Sr0.5Ba0.5HfO3/KNb0.5Ta0.5O3 heterojunction, (001) orientation, at the in-plane lattice constant of SrSnO3 / a dielectric-dependent hybrid + spin-orbit coupling / valence band step from the second layer to the first layer -0.414 eV / calculated E_g(first layer) 5.99 eV / calculated E_g(second layer) 3.18 eV
Al0.8125Ga0.1875As0.3125P0.6875/Mg0.125Zn0.875Se heterojunction, (110) orientation, at the in-plane lattice constant of GaAs0.6875P0.3125 / HSE06 + spin-orbit coupling / valence band step from the second layer to the first layer 0.381 eV / calculated E_g(first layer) 2.05 eV / calculated E_g(second layer) 2.43 eV
β-Al0.25In0.25Ga1.5O3/β-Al0.5In0.5GaO3 on β-Al0.5In0.5GaO3(−201) / a dielectric-dependent hybrid + spin-orbit coupling (remark: this method failed a lab check: barrier for holes) / valence band step from the second layer to the first layer -0.230 eV